Formula  Symmetry  Case  Method  Result
MgHgSi₂P₄  I-4, no. 82  temperature: 900, carriers: holes, doping: 19  AMSET, without screening, in r²SCAN with spin-orbit coupling  μ_p at 900 K from AMSET 7 cm2/V·s; Seebeck coefficient calculated with AMSET at 900 K and a hole concentration of 10¹⁹ cm⁻³ 591 uV/K; (S²σ)_max for hole doping (AMSET, T = 900 K) 27.6 μW/(cm K²)
Sc₃InS₆  R3, no. 146  -  AMSET without the carriers' screening of phonons (r²SCAN's bands fitted to HSE06's, with spin-orbit coupling)  μ_p at 900 K from AMSET 3 cm2/V·s; (S²σ)_max for hole doping (AMSET, T = 900 K) 6.4 μW/(cm K²); Seebeck coefficient calculated with AMSET at 900 K and a hole concentration of 10¹⁹ cm⁻³ 498 uV/K; dimensionless figure of merit at 900 K, optimized over hole concentration, for an assumed phonon thermal conductivity 0.43; μ_h (AMSET, 900 K, second-best axis) 2 cm2/V·s; polar optical phonon scattering rate of holes in the pure crystal at 900 K 426.0 per ps